DFT results

At the r2SCAN level, monoclinic Ag2CdGeS3Te (space group Cm, #8) shows a unit cell volume of 398.3 Å³, a number of atoms in the cell of 16 and a volume per atom of 24.89 Å³. At the r2SCAN level, Ruddlesden-Popper Al2La2O7Sr (space group I4/mmm, #139) shows a unit cell volume of 289.7 Å³ and a number of formula units Z of 2.